Task: estimate the r2SCAN with independent particles and HSE06's gap, where absorption reaches 1 per μm result for tetragonal strontium molybdate (r2SCAN-optimized structure).
Answer: theoretical optical energy gap 5.49 eV

Task: estimate the r2SCAN with spin–orbit coupling result for Fe1 In2 Sc1 [Cmcm].
Answer: m_orb(Fe) for M ∥ c 0.068 μB and orbital moment μ_L of Fe for b-axis magnetisation 0.070 μB

Task: estimate the r²SCAN result for SrCuZn2 [R3m] (remark: metallic, and in good metals electrons carry most of the heat).
Answer: bulk/shear modulus ratio 2.27, P-wave velocity V_P 3.91 km s⁻¹, shear wave velocity 2.06 km s⁻¹, average elastic wave velocity v_m 2.31 km s⁻¹, Debye temperature (Θ_D) 246 K and κ_min 0.58 W/(m K)

Task: estimate the r2SCAN+rVV10 result for an I4/mmm Bi2O2Se(112)/Cm ScAl3N4(010) [wurtzite (11-20)] junction.
Answer: work of separation 1.00 J m⁻², shortest distance across the interface 1.78 Å and interface dipole potential step ΔV 0.11 eV

Task: estimate the r2SCAN+rVV10 result for a P6_3/mmc Ti(0001)/P6/mmm TiB2(10-11) junction.
Answer: work of separation 4.91 J m⁻², shortest distance across the interface 2.29 Å and contact potential difference V_CPD 0.0326 eV

Task: estimate the strained cells' levels (r2SCAN, without spin-orbit coupling) result for BiTe2 [C2/m] (temperature: 600, bands: hse06, carriers: electrons, doping: 19).
Answer: conduction-band deformation potential 2.5 eV

Q: What does r²SCAN give for europium hydride chloride [P4/nmm] (at a temperature of 600 K)?
A: The median mean free path of heat-carrying phonons is 6.9 nm, the median group velocity of heat-carrying phonons is 1.9 km s⁻¹ and the median relaxation time of heat-carrying phonons is 3.6 ps.

Q: What does r2SCAN+rVV10 give for glassy Ge29Sb18Se53 (remark: a learned potential made the glass)?
A: The mass per unit volume is 4.88 g/cm3.

Q: What does HSE give for a neutral Si vacancy in Hf4CuSi [P4/mcc] (24-atom cell)?
A: The near-Fermi-level density of states (DOS, window half-width ≈ 0.4 eV) is 0.813 states/eV per atom.

Task: estimate the WC result for Al1 In1 Pt6 [I4/mmm].
Answer: theoretical VBM–CBM gap 0.00 eV

Task: estimate the HSE result for P on Si's site in La4Si2O7Se3 [I41/amd].
Answer: (+/-) charge transition level above the VBM 2.64 eV and (+/-) charge transition level below the CBM 0.69 eV

Q: What does r²SCAN give for O6 Rh1 Sr3 [R-3]?
A: The average Bader volume per Sr atom is 17.4 Å3, the average Bader volume per Rh atom is 9.8 Å3 and the average Bader volume per O atom is 16.0 Å3.